Crystal	Space group	Case	Theory	Result
cubic AuGeSb	P2_13, no. 198	on the lattice of AuSnSb	hybrid DFT (HSE06)	density of states within about 0.4 eV of the Fermi level 0.380 states/eV per atom
monoclinic C11H7N	P2_1, no. 4	at 3 GPa	rVV10	theoretical smallest direct gap 2.362 eV
LiAlO2	P41212	-	DFT (r2SCAN)	electron density of states mass 0.49 m_e; effective density of conduction states at 300 K 8.6e+18 per cm³; distance to the next conduction band 3.51 eV; hole mass 3.3 m_e; hole density of states mass 3.0 m_e; effective density of valence states at 300 K 1.3e+20 per cm³
tetragonal BaAuGaGe2	I-4m2, no. 119	-	DFT (r2SCAN)	electrons per atom (filled shells, Ga 4p) 2.1; band centre from the Fermi level (filled shells, Ga 4p) -4.31 eV; electrons per atom (filled shells, Ge 4s) 1.5; band centre from the Fermi level (filled shells, Ge 4s) -8.72 eV; electrons per atom (filled shells, Ge 4p) 3.1; band centre from the Fermi level (filled shells, Ge 4p) -3.27 eV
orthorhombic La2Au3Ga	Pmm2, no. 25	-	DFT (r2SCAN)	unscreened plasma energy of free electrons 3.68 eV; least unscreened plasma energy over polarisations 3.14 eV; lowest plasmon 12.10 eV; plasmonic quality −ε1/ε2 at 633 nm 0.55; sunlight absorbed by an opaque piece 39 %; daylight through a 10 nm film 37 %
monoclinic Fe2BiO	P2_1/m, no. 11	-	DFT (r2SCAN)	volume 18 Å³/atom
cubic YRuGa3	Pm-3m, no. 221	neutral yttrium monovacancy, Y-rich	DFT (r2SCAN)	unrelaxed formation energy 4.07 eV; change of net moment 0.0 μB
orthorhombic Ca2MgMoN4	Pmn2_1, no. 31	hole carriers	HSE06 with spin–orbit coupling	Seebeck coefficient at 600 K (doping 1e+18 per cm³) 730 μV/K; Seebeck coefficient at 600 K (doping 1e+19 per cm³) 532 μV/K; Seebeck coefficient at 600 K (doping 1e+20 per cm³) 336 μV/K; Seebeck coefficient at 600 K (doping 1e+21 per cm³) 155 μV/K